Computed values

Q: What does DFT-r2SCAN give for Ca2Cu2Al [Immm]?
A: The mean Bader basin volume (Ca) is 15.1 Å³, the mean Bader basin volume (Cu) is 25.6 Å³ and the mean Bader basin volume (Al) is 23.9 Å³.

Q: What does DFT-r2SCAN give for Nd₃Ni₂Sn₇ [Cmmm]?
A: The mean Bader basin volume (Nd) is 21.9 Å³, the mean Bader basin volume (Ni) is 16.1 Å³ and the mean Bader basin volume (Sn) is 27.1 Å³.